Calculated properties

At the GGA-PBE level, Sr2ZrTiO6 (I4/m, No. 87) shows a volume of the conventional unit cell of 266.5 Å³, a number of formula units Z of 2 and a volume per atom of 13.32 Å³. At the PBE+U level, BaErMn2O5 (P4/nmm, No. 129) shows a volume of the conventional unit cell of 241.7 Å³ and a number of atoms in the cell of 18. At the GGA-PBEsol level, A15 V3Pt shows a volume of the conventional unit cell (Z = 2) of 107.5 Å³. At the PET-MAD-S 1.6 (machine-learned potential) level, Mo3PtSe3STe4 (Cm, No. 8) shows a volume of the conventional unit cell (24 atoms) of 553.9 Å³ and a volume per atom of 23.08 Å³. At the GGA-PBEsol level, Ti3Si4C7 (R3m, No. 160) shows a volume of the conventional unit cell (hexagonal axes) of 478.5 Å³ and a number of formula units Z of 3. According to r2SCAN meta-GGA, CsIr2SnSb (I4mm) has a volume of the conventional unit cell of 286.2 Å³, a number of formula units Z of 2 and a volume per atom of 28.62 Å³. According to HSE06 hybrid DFT, Sc4AsP2Te (Cmmm) has a volume of the conventional unit cell of 329.7 Å³ and a number of atoms in the cell of 16. At the TM level, LuGaB2O6 (R-3) shows a volume of the conventional unit cell (hexagonal axes) of 299.0 Å³ and a number of formula units Z of 3. At the r2SCANh level, Pb2ZnWO6 (R3, No. 146) shows a volume of the conventional unit cell (hexagonal axes) of 388.8 Å³ and a number of formula units Z of 3. At the HSE06 hybrid DFT level, LaGeSbO6 (P312, No. 149) shows a volume of the conventional unit cell (Z = 1) of 118.8 Å³. According to PET-OMat-S (machine-learned potential), Mg4Co (Ibam, No. 72) has a volume of the conventional unit cell (Z = 4) of 397.0 Å³. According to r2SCAN+rVV10, TaRuPtCu (Pmmm) has a volume of the conventional unit cell of 56.91 Å³, a number of formula units Z of 1 and a volume per atom of 14.23 Å³. According to GGA-PBEsol, Ba4Y2ScGaSe10 (Cm, No. 8) has a volume of the conventional unit cell (36 atoms) of 1019 Å³. According to r2SCAN+SOC, In3Al2AsSb4 (R3m, No. 160) has a volume of the conventional unit cell (hexagonal axes) of 942.8 Å³ and a number of atoms in the cell of 30. According to PET-MAD-S 1.6 (machine-learned potential), Na2ScAsSe2S2 (P2/m, No. 10) has a volume of the conventional unit cell (8 atoms) of 174.5 Å³. According to r2SCAN+rVV10, K2SiC23N(PF6)F6 (Pm, No. 6) has a volume of the conventional unit cell of 475.2 Å³, a number of formula units Z of 1 and a volume per atom of 11.88 Å³. At the GGA-PBEsol level, Cu6Fe2SnS8 (P-4m2, No. 115) (remark: not the ground state) shows a volume of the conventional unit cell (17 atoms) of 291.3 Å³. According to r2SCAN+rVV10, BaLaTe2 (P63/mmc) has a volume of the conventional unit cell of 301.4 Å³, a number of atoms in the cell of 8 and a volume per atom of 37.68 Å³. At the PET-MAD-S 1.6 (machine-learned potential) level, GeO2 (C2/m, No. 12) shows a volume of the conventional unit cell of 259.6 Å³ and a number of atoms in the cell of 24. At the vdW-DF2 level, CdPO2F (P2_1/m, No. 11) shows a volume of the conventional unit cell of 154.6 Å³, a number of formula units Z of 2 and a volume per atom of 15.46 Å³. According to optB86b-vdW, Eu2O2(SO4) (C2/c, No. 15) has a volume of the conventional unit cell (Z = 4) of 449.3 Å³. According to HSE06 hybrid DFT, CoPd3Se6 (R-3) has a volume of the conventional unit cell (hexagonal axes, 30 atoms) of 591.3 Å³. According to PBE+U, Ba3V2O8 (R-3m, No. 166) has a volume of the conventional unit cell (hexagonal axes) of 636.9 Å³ and a number of formula units Z of 3. At the HSE06 hybrid DFT level, Ba2CoSbO6 (P4mm, No. 99) shows a volume of the conventional unit cell of 133.2 Å³ and a number of formula units Z of 1. According to r2SCAN meta-GGA, Nb3WC4 (Pm-3m, No. 221) has a volume of the conventional unit cell (8 atoms) of 88.00 Å³ and a volume per atom of 11.00 Å³. According to optPBE-vdW, ZrIrCuIn (F-43m, No. 216) has a volume of the conventional unit cell (Z = 4) of 279.5 Å³. According to SevenNet-0 (machine-learned potential), Hf4ZrAl3 (P-6m2, No. 187) has a volume of the conventional unit cell (8 atoms) of 161.5 Å³ and a volume per atom of 20.19 Å³. At the GGA-PBEsol level, Li4NbSnF12 (C2/m) shows a volume of the conventional unit cell of 388.9 Å³ and a number of formula units Z of 2. According to r2SCAN+rVV10, RbBaPdS7 (Cm, No. 8) has a volume of the conventional unit cell of 1020 Å³, a number of atoms in the cell of 40 and a volume per atom of 25.50 Å³. At the r2SCAN meta-GGA level, Sc5PdGa2 (I4/mcm, No. 140) shows a volume of the conventional unit cell (Z = 4) of 659.5 Å³. According to r2SCAN meta-GGA, Pt9Ag17Sb (R3m, No. 160) has a volume of the conventional unit cell (hexagonal axes) of 1345 Å³ and a number of formula units Z of 3. At the GAM level, CaPdAl6 (P4/mmm, No. 123) (remark: doubtful: it relaxed to a cell whose proportions differ from the given one's by over 8%) shows a volume of the conventional unit cell (8 atoms) of 146.5 Å³ and a volume per atom of 18.31 Å³.